Within SevenNet-0 (machine-learned potential), Lu2GaAlO6 [Cm] is found to have a volume of the unit cell of 241.3 Å³ and a number of atoms in the cell of 20.
cubic Al1 In1 Sc1 Y1 [#216] was studied in HSE06 hybrid DFT, where its volume of the unit cell (16 atoms) equals 366.4 Å³.
tetragonal Nb1 O4 Zr1 [#115] was studied in DFT (PBE), where its volume of the unit cell (6 atoms) equals 66.82 Å³.
Within r²SCAN+U, monoclinic Cr2 F6 V1 [#5] is found to have a volume of the unit cell of 227.5 Å³ and a number of atoms in the cell of 18.
tetragonal Cu2 Gd2 S5 [#84] was studied in HSE06 hybrid DFT, where its volume of the unit cell equals 373.7 Å³ and its number of atoms in the cell equals 18.
Cr2NiPtN [P4/mmm] was studied in r2SCAN meta-GGA, where its volume of the unit cell (Z = 1) equals 59.48 Å³.
orthorhombic Al1 N4 Sc3 [#38] was studied in DFT (PBEsol), where its volume of the unit cell (16 atoms) equals 218.3 Å³.
Within DFT (PBEsol), orthorhombic Cd1 Mg3 S2 Te2 [#35] is found to have a volume of the unit cell of 446.0 Å³, a number of formula units Z of 2 and a volume per atom of 27.88 Å³.
Within DFT (PBE), tetragonal Cd1 Hg2 S4 Zn1 [#111] is found to have a volume of the unit cell of 198.9 Å³, a number of formula units Z of 1 and a volume per atom of 24.86 Å³.
Within OFR2, orthorhombic Ga6 La1 Ni2 Pt2 [#38] is found to have a volume of the unit cell (22 atoms) of 347.8 Å³ and a volume per atom of 15.81 Å³.
cubic As12 La1 Os4 [#204] was studied in DFT (PBE), where its volume of the unit cell (Z = 2) equals 643.9 Å³.
orthorhombic Mg1 Pd2 Si1 [#63] was studied in r2SCAN meta-GGA, where its volume of the unit cell equals 244.3 Å³ and its number of atoms in the cell equals 16.
Within r2SCAN meta-GGA, Hg3Tl [Pm-3m] is found to have a volume of the unit cell of 109.2 Å³ and a number of formula units Z of 1.
Within HSE06 hybrid DFT, cubic Ba1 Ir1 Ni1 O6 Sr1 [#216] is found to have a volume of the unit cell (40 atoms) of 502.1 Å³.
monoclinic Sc16 Se32 Sr7 Te1 [#12] was studied in HSEsol, where its volume of the unit cell (112 atoms) equals 2967 Å³.
A15 Mo3Si [Pm-3n] was studied in r2SCAN meta-GGA, where its volume of the unit cell equals 116.6 Å³ and its number of formula units Z equals 2.
orthorhombic Al1 La1 [#63] was studied in PET-OMat (a learned potential that was trained on PBE), at its own relaxed structure and not DFT's, where its volume of the unit cell equals 425.3 Å³, its number of formula units Z equals 8 and its volume per atom equals 26.58 Å³.
trigonal Ge2 Sn1 [#156] was studied in PET-OMAD-S (machine-learned potential), where its volume of the unit cell (12 atoms) equals 319.7 Å³.
Within DFT-LDA, tetragonal Cd1 Pb3 S4 [#123] is found to have a volume of the unit cell (Z = 1) of 192.0 Å³.
Within r²SCAN+rVV10, monoclinic Ag1 Rb1 Sn1 Te3 [#11] is found to have a volume of the unit cell of 407.3 Å³ and a number of atoms in the cell of 12.
Within r2SCAN meta-GGA, monoclinic As1 Ba1 Pb1 [#11] is found to have a volume of the unit cell of 204.6 Å³, a number of formula units Z of 2 and a volume per atom of 34.09 Å³.
tetragonal RuO$_4$ (ruthenium tetroxide) [#121] was studied in rev-vdW-DF2, where its volume of the unit cell (Z = 2) equals 156.6 Å³.
orthorhombic Cs1 Ho1 Te3 Zn1 [#63] was studied in vdW-DF-cx, where its volume of the unit cell equals 832.1 Å³, its number of atoms in the cell equals 24 and its volume per atom equals 34.67 Å³.
Within B3LYP, monoclinic Ag2 Al2 S3 Se1 [#5] is found to have a volume of the unit cell (16 atoms) of 370.9 Å³.